First-principles data

r2SCAN, on the structure from r2SCAN0, of the electrons alone, at long wavelengths gives tetragonal Ba3SiO5 (tribarium silicate) (I4/mcm, no. 140) a r2SCAN refractive index of 1.887 and a Δn (r2SCAN) of 0.012.

r²SCAN gives double perovskite LiBa2ReO6 (remark: without LO-TO splitting) a top zone-centre optical mode of 810 cm⁻¹.

r²SCAN gives Cr2RuN (R3m) an ε″ (interband, 3 eV) of 23 and an ε″ (interband, 5 eV) of 9.4.

LDA+U predicts that rhombohedral TlFeCl6 (R-3, no. 148) (two-up, one-down spin sequence) has a maximum local spin moment of 3.916 μ_B and a ΔE vs. the FM-start solution of -12.07 meV per Fe atom.